MgPt(BO3)2 (R-3), at 600 K by r2SCAN → median mean free path of heat-carrying phonons 38 nm, median group velocity vg of the heat carriers 3.6 km s⁻¹, κ-weighted median phonon relaxation time 9.6 ps
ZrMo2O8 (C2/m), at 300 K by r2SCAN+rVV10 → median mean free path of heat-carrying phonons 7.9 nm, median group velocity vg of the heat carriers 2.4 km s⁻¹, κ-weighted median phonon relaxation time 3.2 ps
perovskite GdCrO3, at 300 K by r2SCAN+U → median mean free path of heat-carrying phonons 95 nm, median group velocity vg of the heat carriers 3.2 km s⁻¹, κ-weighted median phonon relaxation time 28 ps
Ru2B3 (P63/mmc), at 300 K by r2SCAN → median mean free path of heat-carrying phonons 120 nm, median group velocity vg of the heat carriers 4.0 km s⁻¹, κ-weighted median phonon relaxation time 32 ps